First-principles data

Compound  Space group  Theory  Result
cubic AgWK2Br6  Fm-3m  PET-MAD-S 1.6 (machine-learned potential)  cell volume 1242 Å³; number of atoms in the cell 40; volume per atom 31.05 Å³
Pb<sub>3</sub>Cl<sub>5</sub>F  Imm2  hybrid DFT (HSE06)  cell volume 511.6 Å³; number of atoms in the cell 18
K<sub>2</sub>LiSb  Cmcm  r2SCAN+rVV10  cell volume (16 atoms) 559.0 Å³
Si<sub>3</sub>B<sub>2</sub>O<sub>6</sub>(BO<sub>3</sub>)<sub>2</sub>  C2  DFT (PBE)  cell volume (Z = 2) 1074 Å³
PdCu2Ga  P4/mmm  BLYP  cell volume (Z = 1) 57.76 Å³
Sr<sub>2</sub>ScNbO<sub>6</sub>  I4/m  DFT (r2SCAN)  cell volume 263.1 Å³; number of formula units Z 2
KCsO  P4/nmm  DFT (r2SCAN)  cell volume (Z = 2) 167.0 Å³
Ca<sub>2</sub>GaTaO<sub>6</sub>  C2/m  DFT (r2SCAN)  cell volume (Z = 2) 230.6 Å³